DFT results

Q: What does r²SCAN give for Li4HfRuO6 (C2)?
A: The mean electron effective mass is 4.00 m_e.

Task: estimate the TASK result for PN2F5 (Immm).
Answer: mean electron effective mass 1.79 m_e

Q: What does r²SCAN give for Mg3H5F (#10)?
A: The mean electron effective mass is 0.71 m_e.

Q: What does r2SCAN+U+rVV10 give for Tl3Ni2F7 (#65)?
A: The mean electron effective mass is 0.58 m_e.

Q: What does r²SCAN give for Ba2Cu4USe6 (#14)?
A: The mean electron effective mass is 3.50 m_e.

Task: estimate the GGA-PBEsol result for RbTlI2 (#160).
Answer: mean electron effective mass 0.35 m_e

Q: What does r²SCAN give for Rb2P3N3 (#69)?
A: The mean electron effective mass is 0.34 m_e.

Q: What does r2SCAN+U give for vanadyl difluoride (#3)?
A: The mean electron effective mass is 3.30 m_e.

Task: estimate the r²SCAN result for CsRe(PO4)2 (#147).
Answer: mean electron effective mass 3.90 m_e

Q: What does rVV10 give for Ag2HfBr2Cl4 (#12)?
A: The mean electron effective mass is 0.65 m_e.

Task: estimate the r2SCAN+rVV10 result for C12H13N5O5 (P21).
Answer: mean electron effective mass 2.10 m_e

Q: What does r2SCAN+rVV10 give for NpHBr2 (#194)?
A: The mean electron effective mass is 25.00 m_e.

Task: estimate the GGA-PBEsol result for Mg4CdTe5 (#156).
Answer: mean electron effective mass 0.16 m_e

Q: What does r²SCAN give for NaGdCu2F8 (#97)?
A: The mean electron effective mass is 3.70 m_e.

Task: estimate the r2SCAN+rVV10 result for Tl3PaTe4 (#65).
Answer: mean electron effective mass 6.20 m_e

Q: What does r2SCAN+U give for Rb3UCl6 (#14)?
A: The mean electron effective mass is 0.88 m_e.

Q: What does vdW-DF-cx give for ZnY2O4 (#63)?
A: The mean electron effective mass is 0.37 m_e.

Q: What does LDA give for Ti2P2O9 (#14) (+1.6% strain applied along the [010] axis) (remark: doubtful)?
A: The mean electron effective mass is 4.81 m_e.

Task: estimate the GGA-PBEsol result for Mg2Zn2Se3Te (R3m).
Answer: mean electron effective mass 0.13 m_e

Q: What does r2SCAN+rVV10 give for CsScP2Se2S5 (#5)?
A: The mean electron effective mass is 0.69 m_e.

Q: What does GGA-PBEsol give for SrPbNb4O12 (#10)?
A: The mean electron effective mass is 0.79 m_e.

Task: estimate the r²SCAN result for Ca3C3Se (Cmmm).
Answer: mean electron effective mass 0.45 m_e

Q: What does r²SCAN give for FeV2S4 (#1)?
A: The mean electron effective mass is 3.40 m_e.

Task: estimate the r2SCAN+rVV10 result for TlSbCl6 (#15).
Answer: mean electron effective mass 4.40 m_e